Calculated properties

Within r2SCAN, HfRhCuZn in I-4m2, tetragonal is found to have an energy above hull of 102 meV/atom, a cohesive energy of 4.76 eV/atom, a states at Fermi level of 0.25 per eV per atom, an unenhanced Sommerfeld coefficient of 2.36 mJ/(mol K²), a density of 11.49 g/cm³ and a formation energy with spin-orbit coupling of -0.467 eV/atom.